Computed values

orthorhombic W₃V (space group Cmmm)
functional: PBEsol
conventional cell volume: 120.3 Å³
number of atoms in the cell: 8

tetragonal CsRb₂TeF (space group P4/mmm)
functional: r2SCAN
conventional cell volume (5 atoms): 180.2 Å³

orthorhombic NiAu₅Pd₂ (space group C222)
functional: r2SCAN
conventional cell volume (Z = 2): 256.3 Å³

tetragonal Tl₂SCl₄Br₂ (space group I4/mmm)
functional: HSE06
conventional cell volume (Z = 2): 516.5 Å³
volume per atom: 28.69 Å³